Computed values

[PET-OMAD-S (machine-learned potential)] hafnium molybdenum nitride HfMoN₂ [P6̄m2, hexagonal]: G_VRH = 121.5 GPa, Hill-averaged Young's modulus = 319.0 GPa, elastic stiffness constant C11 = 433.7 GPa, elastic stiffness constant C12 = 196.2 GPa, elastic stiffness constant C13 = 211.7 GPa, elastic stiffness constant C33 = 456.2 GPa
[r2SCAN+rVV10] LuHf2Ru3Si3 [Ima2]: volume = 15.7 Å3/atom